Computed values

Mg6Ba2Si2Ge (Ima2) was studied in GGA-PBEsol, where its volume of the conventional unit cell (44 atoms) equals 1115 Å³.
Within SOGGA, Cu2Nb (Immm) is found to have a volume of the conventional unit cell of 80.28 Å³, a number of formula units Z of 2 and a volume per atom of 13.38 Å³.
Within GGA-PBEsol, ZrCs2I3Cl3 (Fmm2) is found to have a volume of the conventional unit cell (Z = 4) of 1365 Å³.
Within r2SCAN+rVV10, GaHg3AsTeF4 (P3m1) is found to have a volume of the conventional unit cell of 210.9 Å³ and a number of atoms in the cell of 10.
rubidium diselenite (P1) was studied in r²SCAN, where its volume of the conventional unit cell equals 190.1 Å³, its number of atoms in the cell equals 9 and its volume per atom equals 21.12 Å³.
CdIn6Sr2 (P-3m1) was studied in r²SCAN, where its volume of the conventional unit cell equals 251.8 Å³ and its number of formula units Z equals 1.
Within HISS, ordered Zr0.5Ti0.5GeTe (P4mm) is found to have a volume of the conventional unit cell of 120.6 Å³ and a number of atoms in the cell of 6.
Ga2MnSrGe (P4/mmm) was studied in r²SCAN, where its volume of the conventional unit cell (5 atoms) equals 105.1 Å³ and its volume per atom equals 21.02 Å³.
Within r²SCAN, monoclinic germanium monophosphide (C2/m) is found to have a volume of the conventional unit cell (24 atoms) of 542.6 Å³ and a volume per atom of 22.61 Å³.
Within MACE-MPA-0 (machine-learned potential), Ba2Bi2S7 (Imma) is found to have a volume of the conventional unit cell of 1276 Å³ and a number of atoms in the cell of 44.
MgBeGe2N4 (Ama2) was studied in SevenNet-0 (machine-learned potential), where its volume of the conventional unit cell (Z = 4) equals 342.9 Å³ and its volume per atom equals 10.71 Å³.
Within GFN1-xTB (tight binding), ordered Ga0.75Al0.25P0.5As0.5 (R3m) is found to have a volume of the conventional unit cell (hexagonal axes) of 544.7 Å³ and a number of atoms in the cell of 24.